Simulation summary

La2MnRh3P4 (P-4m2); r2SCAN; 4d orbital population per Rh atom (occupied states) 8.3; band center ε_4d − E$_F$ of occupied Rh states -3.15 eV; 3p orbital population per P atom (occupied states) 3.6; band center ε_3p − E$_F$ of occupied P states -4.21 eV
VIr$_5$ (#65); r2SCAN; 3d orbital population per V atom (occupied states) 3.8; band center ε_3d − E$_F$ of occupied V states -2.65 eV; 5d orbital population per Ir atom (occupied states) 7.9; band center ε_5d − E$_F$ of occupied Ir states -3.77 eV